DFT results

layered LiCrO2 (R-3m) by harmonic phonons (r2SCAN+U, with PBEsol+U's Born charges) => largest imaginary phonon frequency (r2SCAN+U, reported as negative, 0 if none) 0 cm-1, phonon ω_max (r2SCAN+U) 690 cm-1, r²SCAN+U mean phonon frequency ⟨ω⟩ 401 cm-1, first phononic bandgap edge ratio f_upper/f_lower from r2SCAN+U (1 when there is no gap) 1, zero-point energy (r2SCAN+U) 74.6 meV per atom, lattice vibrational entropy at 298 K from r²SCAN+U harmonic phonons 56.4 J/(mol K)